Computed values

* V4C3 (space group C2/m, no. 12): r2SCAN meta-GGA min. NN distance for V 1.969 Å